When Tl3Sr2NpS6 in C2/m is calculated with r2SCAN+rVV10 shifted to the HSE06 gap, the index of refraction at 589 nm along a principal axis tilted 24° from a is 2.95, the refractive index at 589 nm for light polarized along b is 3.28 and the refractive index (589 nm, 42° from c) is 3.37.
When Sr3TaP3O in Pnma, orthorhombic is calculated with r2SCAN+rVV10 shifted to the HSE06 gap, the refractive index n along [100] at λ = 589 nm is 2.67, the refractive index at 589 nm for light polarized along b is 3.31 and the refractive index n_c at 589 nm is 3.34.